{"compound": "K3NaLi2B2O6", "space_group": "#5", "method": "DFT (PBE)", "theoretical minimum direct band gap [eV]": 3.66}
{"compound": "Mg2SiS4", "space_group": "#227", "method": "hybrid DFT (HSE06)", "theoretical minimum direct band gap [eV]": 2.24}
{"compound": "ZnNaP", "space_group": "#129", "method": "DFT (r2SCAN)", "theoretical minimum direct band gap [eV]": 1.21}
{"compound": "zincblende beryllia", "method": "hybrid DFT (HSE06)", "theoretical minimum direct band gap [eV]": 9.52, "expt.": "BeO (P63mc): band gap 10.59 eV (ground-state structure, not zinc-blende)"}
{"compound": "PbS2O6", "space_group": "#148", "method": "r2SCANh", "theoretical minimum direct band gap [eV]": 5.55, "theoretical Eg (with SOC) [eV]": 4.46, "D_calc [g/cm^3]": 3.92, "energy relative to the most stable decomposition products [meV/atom]": 63}
{"compound": "Ca5B3O9F", "space_group": "#8", "method": "DFT (r2SCAN)", "theoretical minimum direct band gap [eV]": 4.91}
{"compound": "U3O11H4", "space_group": "#1", "method": "hybrid DFT (HSE06)", "theoretical minimum direct band gap [eV]": 4.19}
{"compound": "AlLi3P2", "space_group": "#72", "method": "hybrid DFT (HSE06)", "theoretical minimum direct band gap [eV]": 2.43, "expt.": "AlLi3P2 (orthorhombic, Cmce): band gap 2.75 eV (approximate value)"}